- Pd4FeV (P4/mmm): r²SCAN avg. Bader charge (V) 1.08 e, avg. Bader charge (Fe) 0.68 e, avg. Bader charge (Pd) -0.44 e
- Cr2AgTe4 (Fd-3m): r2SCAN+rVV10 shear modulus μ 12.3 GPa, Young's modulus (Y) 34.6 GPa, Poisson's ratio (μ) 0.40, volumetric mass density 6.44 g/cm3, K 59.1 GPa, universal anisotropy 0.01
- In2Zn2Mg2La (R-3m): r²SCAN compression modulus 56 GPa
- MnHfGe (P4/nmm): r2SCAN+SOC orbital moment of Ge for c-axis magnetisation 0.002 Bohr magnetons